At the r2SCAN+DMFT at 600 K with no U on the anions, paramagnetic, at long wavelengths level, Cr3VO6 (R-3) shows a zero-frequency electronic refractive index n(0) within DMFT of 2.85.